Task: estimate the r2SCAN+rVV10 result for indium tin telluride (InSnTe) (R-3m, #166) (for T = 300 K).
Answer: frequency below which heat is carried (50%) 28 cm-1 and frequency below which heat is carried (90%) 55 cm-1

Task: estimate the r2SCAN+U result for bismuth manganese iridium oxide (BiMnIrO6) (P42nm, #102) (for T = 300 K).
Answer: frequency below which heat is carried (50%) 64 cm-1 and frequency below which heat is carried (90%) 181 cm-1

Task: estimate the DFT (r2SCAN) result for the Nb-Pd compound NbPd2 (Immm, #71) (for T = 300 K).
Answer: frequency below which heat is carried (50%) 107 cm-1 and frequency below which heat is carried (90%) 167 cm-1

Task: estimate the DFT (r2SCAN) result for gamma-Nb4N3 (I4/mmm) (at 600 K).
Answer: frequency below which heat is carried (50%) 147 cm-1 and frequency below which heat is carried (90%) 511 cm-1